Calculated properties

Crystal & Symmetry & Method & Result \\
\hline
InNbO3 & R-3, #148 & r²SCAN+rVV10 & electron polaron level depth (E_CBM − ε_pol) 1.16 eV; stabilization energy due to electron self-trapping 0.49 eV \\
Sm3GaO6 & Cmc21, #36 & r2SCAN & electron polaron level depth (E_CBM − ε_pol) 2.14 eV; stabilization energy due to electron self-trapping 0.41 eV \\
zircon-type scandium orthovanadate & I41/amd, #141 & r2SCAN & electron polaron level depth (E_CBM − ε_pol) 1.03 eV; stabilization energy due to electron self-trapping 0.17 eV; depth of the self-trapped electron level on V 1.03 eV \\
Al3NbO4(PO4)2 & P-1, #2 & r2SCAN & electron polaron level depth (E_CBM − ε_pol) 2.01 eV; stabilization energy due to electron self-trapping 0.99 eV; depth of the self-trapped electron level on Nb 2.01 eV \\
BaAl2Ti2O8 & P-3, #147 & r2SCAN & electron polaron level depth (E_CBM − ε_pol) 2.38 eV; stabilization energy due to electron self-trapping 1.12 eV \\